r²SCAN gives orthorhombic CaAu₅In₂ intermetallic in Immm, No. 71 a (ρλ)_max (worst transport axis) of 16.9 ×10⁻¹⁶ Ω m².